First-principles data

phonons alone in r²SCAN, at 300 K run on NaCl-type ThGe finished: mean free path of electrons at 300 K in r2SCAN = 24.5 nm
phonons alone in r²SCAN, at 300 K run on LaPd2Si2 (I4/mmm) finished: mean free path of electrons at 300 K in r2SCAN = 7.5 nm
phonons alone in r²SCAN, at 300 K run on TiRe2 (I4/mmm) finished: mean free path of electrons at 300 K in r2SCAN = 11.0 nm
phonons alone in r²SCAN, at 300 K run on B1 TaC finished: mean free path of electrons at 300 K in r2SCAN = 3.7 nm
phonons alone in r²SCAN, at 300 K run on ZrTaWTc3 (P3m1) finished: mean free path of electrons at 300 K in r2SCAN = 32.3 nm
phonons alone in r²SCAN, at 300 K run on WBeB (P-6m2) finished: mean free path of electrons at 300 K in r2SCAN = 11.6 nm
phonons alone in r²SCAN, at 300 K run on Zr2S (P6_3/mmc) finished: mean free path of electrons at 300 K in r2SCAN = 5.5 nm
phonons alone in r²SCAN, at 300 K run on CaNiBN (P4/nmm) finished: mean free path of electrons at 300 K in r2SCAN = 11.3 nm
phonons alone in r²SCAN, at 300 K run on TiNbMoB2 (Pmc2_1) finished: mean free path of electrons at 300 K in r2SCAN = 19.0 nm
phonons alone in r²SCAN, at 300 K run on L12 HfPt3 (Pm-3m) finished: mean free path of electrons at 300 K in r2SCAN = 119.4 nm
phonons alone in r²SCAN, at 300 K run on YAl2C2 (P-3m1) finished: mean free path of electrons at 300 K in r2SCAN = 10.1 nm
phonons alone in r²SCAN, at 300 K run on La2RhSn4 (Amm2) finished: mean free path of electrons at 300 K in r2SCAN = 3.2 nm
phonons alone in r²SCAN, at 300 K run on Li2BeSi (R-3m) finished: mean free path of electrons at 300 K in r2SCAN = 16.0 nm
phonons alone in r²SCAN, at 300 K run on Li2CuSn (F-43m) finished: mean free path of electrons at 300 K in r2SCAN = 15.7 nm
phonons alone in r²SCAN, at 300 K run on PrCu2Si2 (I4/mmm) finished: mean free path of electrons at 300 K in r2SCAN = 16.2 nm
phonons alone in r²SCAN, at 300 K run on ordered ScMg1.5Cd1.5 (R3m) finished: mean free path of electrons at 300 K in r2SCAN = 12.5 nm